DFT results

Calculations on Bi2 Pd1 Sb2 Sr4 (C2/m) with HSE yield a theoretical bandgap of 0.00 eV.
With r²SCAN with spin–orbit coupling, we obtain for CB electrons in Ag1 Te2 Y1 (P-421m) (remark: The undoped crystal's own electrons and holes change the coefficient by 10 μV/K or more up to 10¹⁸ per cm³ at 900 K, and the second set's often at heavier doping and lower temperature too. Those values hang on the gap, and on giving electrons and holes the same relaxation time. r2SCAN usually makes a gap too narrow. HSE06 gives these bands a gap of 1.38 eV) a Seebeck coefficient S at T = 900 K and doping concentration 1e+18 cm⁻³ of -654 μV K⁻¹, a Seebeck coefficient S at T = 900 K and doping concentration 1e+19 cm⁻³ of -486 μV K⁻¹, a Seebeck coefficient S at T = 900 K and doping concentration 1e+20 cm⁻³ of -298 μV K⁻¹ and a Seebeck coefficient S at T = 900 K and doping concentration 1e+21 cm⁻³ of -143 μV K⁻¹.
Calculations on Ni1 Pt9 Ta2 (P4/mmm) with GGA-PBEsol yield an incompressibility of 275 GPa.
Calculations on an arsenic vacancy in As1 In2 P1 (I-42d) (in the growth regime where the defect forms most readily) with r²SCAN+rVV10 with HSE06 band edges (remark: further charges may be stable) yield a defect formation enthalpy with the Fermi energy at midgap of 1.89 eV.